Simulation summary

RbBe2P3O10 [C2/c], Al on Be's site | DFT-HSE06 | (+/-) charge transition level above the VBM: 5.37 eV | (+/-) charge transition level below the CBM: 2.23 eV
NaErS2 [No. 166], sodium monovacancy | DFT-HSE06 (remark: further charges may be stable; 4f levels left out) | (+/-) charge transition level above the VBM: 0.32 eV | (+/-) charge transition level below the CBM: 2.93 eV
cubic Y2O3, vacancy-vacancy pair (V_{O}–V_{O}) | DFT-r2SCAN | (4+/3+) charge transition level above the VBM: 1.69 eV | (3+/2+) charge transition level above the VBM: 2.02 eV | (2+/+) charge transition level above the VBM: 2.85 eV | (+/0) charge transition level above the VBM: 3.87 eV | (0/-) charge transition level above the VBM: 4.38 eV
CuAlBr4 [No. 112], magnesium replacing copper | DFT-HSE06 | (+/-) charge transition level above the VBM: 3.11 eV | (+/-) charge transition level below the CBM: 0.88 eV